Computed values

Q: What does PET-OMat-S (machine-learned potential) give for the magnesium zinc oxide MgZnO2 (P3m1, No. 156)?
A: The unit cell volume is 98.53 Å³ and the number of atoms in the cell is 8.